tetragonal In5PAs4(001) in I4/mmm, #139, 14.0 Å slab | HSE | WF: 4.7 eV
rhombohedral In5Al2N3Sb4 in R3m, #160 | MS1 (remark: doubtful) | N(E) within ~0.4 eV of E_F: 0.133 states/eV per atom
monoclinic BaLu2Si3O10 in P21/m, #11 | r2SCAN + spin-orbit coupling | spin splitting ΔE_VB: 0.00 meV | linear-in-k valence-band spin-splitting parameter: 0.00 eV Å | energy separation of the spin-split conduction bands: 0.00 meV | CB spin-splitting coefficient α: 0.00 eV Å
CrTiWO6 in P42nm | r2SCAN+U and HSE06 (remark: signs depend on the cell's orientation) | piezoelectric constant e15: 0.18 C m⁻² | piezoelectric constant e31: 0.40 C m⁻² | piezoelectric constant e33: 0.60 C m⁻²
monoclinic MgAl2Br8 in C2/c, #15 | r2SCAN+rVV10 | hole effective mass m_h* at 7° from [100]: 3.1 mₑ | effective hole mass parallel to b: 7.8 mₑ | effective mass of holes at 7° to the ab-plane normal: 7.8 mₑ
rhombohedral CaBiSc2O6 in R3, #146 | r²SCAN | hole effective mass in the ab plane: 6.9 mₑ | hole effective mass along the c axis: 36 mₑ
monoclinic Pt3SnO8 in P2/m, #10 | HSE | magnetization M: 0.0 Bohr magnetons per atom
Y6CSe5 in C2/m | r²SCAN | maximum ρλ over the transport axes: 22.4 ×10⁻¹⁶ Ω m²
orthorhombic MgZn2Br6·6H2O in Immm, #71 | r2SCAN+rVV10 shifted to the HSE06 gap | refractive index at 589 nm for light polarized along a: 1.70 | RI at 589 nm (along b): 1.71 | refractive index at 589 nm for light polarized along c: 1.73
amorphous Ta0.76La0.24O2.26 | r2SCAN+rVV10 (remark: a learned potential made the glass; this method failed its lab check; its conductivities tend to be low) | Allen-Feldman thermal conductivity at 300 K: 0.674 W/m-K | thermal diffusivity α at 300 K: 0.305 mm²/s
monoclinic Ba4SbP in C2/c, #15, 121Sb Mössbauer spectroscopy | r2SCAN+rVV10 | δ_IS (Sb, rel. to InSb): 1.05 mm/s | Sb quadrupole coupling constant: -2.13 mm/s | antimony electric field gradient (V_zz): 4.86 ×10²¹ V/m² | asymmetry parameter of the electric field gradient at Sb: 0.91
Au2SbAs in R-3m | r²SCAN | modulus of rigidity (G): 24.9 GPa | Young's modulus: 69.1 GPa | Poisson's coefficient ν: 0.39 | volumetric mass density: 11.5 g cm⁻³ | bulk modulus B: 102 GPa | universal elastic anisotropy index: 7.5
tetragonal Ca4H6O in P42/nmc, #137 | r²SCAN | electron effective mass for density of states calculations: 1.6 mₑ | conduction band effective density of states N_c at 300 K: 5e+19 cm⁻³ | energy separation to the next conduction band: 0.14 eV | effective mass (holes): 3.7 mₑ | DOS effective mass m*_DOS (holes): 9.6 mₑ | effective valence band density of states (300 K): 7.5e+20 cm⁻³
rhombohedral Ba2CrRuO6 in R-3m, #166 | r2SCANh | energy gap at the r²SCANh level: 1.71 eV | r²SCANh direct–fundamental gap difference: 0.00 eV
monoclinic K3Pb2ZrS6 in C2/m, #12 | r2SCAN+rVV10 | minimum Zr–S interatomic distance: 2.60 angstrom | minimum Pb–S interatomic distance: 2.88 angstrom | minimum K–S interatomic distance: 3.09 angstrom
monoclinic Ag2Mn3V3O12(110) in C2/c, #15, terminated by half a layer of Ag, with 2 O beneath | r²SCAN | surface energy averaged over both terminations: 0.65 J/m² | tensile surface stress averaged over both faces and all in-plane directions: 0.2 N/m
tetragonal MgFeRh2 in P4/mmm, #123 | r²SCAN | absorption cross section per unit volume of a small sphere in water from 400 to 700 nm: 11 μm²/μm³ | absorption cross section per unit volume of a small sphere in water from 700 to 1350 nm: 4.7 μm²/μm³
tetragonal In8P7Sb in P-4m2, #115 | GFN1-xTB (tight binding) | shear modulus (VRH average): 21.31 GPa | VRH Young's modulus: 57.62 GPa | stiffness matrix element C11: 96.75 GPa | stiffness matrix element C12: 42.58 GPa | stiffness matrix element C13: 55.19 GPa | stiffness matrix element C33: 85.39 GPa
rhombohedral MgNiBr4 in R-3m, #166 | r2SCAN+rVV10 (remark: the magnetic order is undecided) | magnetization M: 0.3 Bohr magnetons per atom
orthorhombic La3MgN in Cmmm, #65 | r2SCAN+rVV10 | enthalpy of formation: -0.7 eV per atom
cubic BeO in F-43m, #216 | r²SCAN (remark: signs depend on the cell's orientation) | electronic contribution to the Pockels coefficient r41: -0.08 pm/V
monoclinic SiSe2F5 in C2/m, #12 | rVV10 | bulk modulus B_0: 36 GPa
tetragonal La8O8Te3Se in P4/mmm, #123 | r²SCAN | Te 5s electron count per atom (filled states): 1.7 | mean energy of the filled tellurium 5s states measured from the valence band edge: -9.91 eV | Te 5p electron count per atom (filled states): 4.7 | mean energy of the filled tellurium 5p states measured from the valence band edge: -1.41 eV | Se 4p electron count per atom (filled states): 4.8 | mean energy of the filled selenium 4p states measured from the valence band edge: -1.51 eV
AgZn on AlGaN2(0001) | r²SCAN | specific interfacial energy: 1.00 J/m²
monoclinic TcBr2 in C2/m, #12 | r2SCAN+rVV10 | conduction-band effective mass: 0.73 mₑ
tetragonal AgZn2InO4 in I-42m, #121 | GGA-PBEsol | lowest zone-center optical phonon frequency (negative if imaginary): 36.44 cm-1
rhombohedral Mg2Al17 in R-3m, #166 | r²SCAN | average QTAIM atomic volume of Mg: 8.3 Å³ | average QTAIM atomic volume of Al: 18.9 Å³
triclinic NiSi4P4 in P1, #1 | HSE | theoretical band-gap energy: 0.1 eV
monoclinic Ca2Ga4Se7S in Pm, #6 | DD-PBE0 | theoretical band-gap energy: 2.9 eV
TlPb2LaSnSe4S in R3m | r²SCAN | volumetric mass density: 6.77 g cm⁻³ | E_compound − E_competing phases: 50 meV atom⁻¹ | cohesive energy: 3.79 eV per atom
rhombohedral Ca2PtNiO6 in R-3, #148 | r²SCAN | enthalpy of formation: -1.8 eV per atom
trigonal Hf6CN2(10-11) in P-31m, #162, Hf-terminated, with N, Hf, Hf and C beneath | r²SCAN | surface relaxation Δz of the outer Hf atoms (relative to the slab center, outward positive): -0.19 angstrom